formula; space group; system; theory; result
Sr-Sc-Au compound SrScAu2; Fm-3m; -; r2SCAN meta-GGA; "unscreened plasma energy of free electrons 5.84 eV; lowest plasmon 8.74 eV; plasmonic quality −ε1/ε2 at 633 nm 0.40; sunlight absorbed by an opaque piece 38 %; daylight through a 10 nm film 42 %; mean interband ε2 from 800 to 2500 nm 13"
copper indium aluminum telluride Cu2InAlTe4; I-42m; substitutional Sn on the In site, optimal growth conditions for forming the defect; r2SCAN+rVV10 with HSE06 band edges; "formation energy with Fermi level at valence band top (charge +1) 0.03 eV; formation energy with Fermi level at valence band top (charge 0) 0.68 eV; formation energy with Fermi level at valence band top (charge -1) 1.68 eV"